{"formula": "Pt2MgCuO6", "sg": "#65", "xc": "r²SCAN", "energy separation to the next valence band of the same spin [eV]": 0.51}
{"formula": "CoLiCsBr4", "sg": "#11", "xc": "r²SCAN+U+rVV10", "energy separation to the next valence band of the same spin [eV]": 0.30}
{"formula": "ReLiNaCl6", "sg": "#163", "xc": "r²SCAN", "energy separation to the next valence band of the same spin [eV]": 0.00}
{"formula": "Ba5Fe4S11", "sg": "Pmn21", "xc": "r²SCAN+rVV10", "energy separation to the next valence band of the same spin [eV]": 0.00}
{"formula": "SrLaCuGaO5", "sg": "Cm", "xc": "r²SCAN", "energy separation to the next valence band of the same spin [eV]": 0.75}
{"formula": "nickel selenate (NiSeO4)", "sg": "#63", "xc": "r²SCAN+U", "energy separation to the next valence band of the same spin [eV]": 0.16}
{"formula": "PaSrS3", "sg": "#62", "xc": "r²SCAN", "energy separation to the next valence band of the same spin [eV]": 0.00}
{"formula": "K2TmPuO6", "sg": "Fm-3m", "xc": "r²SCAN", "energy separation to the next valence band of the same spin [eV]": 0.00}
{"formula": "Sc3PuB4O12", "sg": "#5", "xc": "r²SCAN", "energy separation to the next valence band of the same spin [eV]": 0.14, "magnitude of the VBM offset between spin channels [eV]": 2.34}
{"formula": "Cs2NpO6", "sg": "#71", "xc": "r²SCAN", "energy separation to the next valence band of the same spin [eV]": 0.23}
{"formula": "FeMg14SrO16", "sg": "#47", "xc": "r²SCAN+U", "energy separation to the next valence band of the same spin [eV]": 0.54}
{"formula": "manganoblödite (Na2Mn(SO4)2·4H2O)", "xc": "r²SCAN+U", "energy separation to the next valence band of the same spin [eV]": 0.00, "magnitude of the VBM offset between spin channels [eV]": 1.33}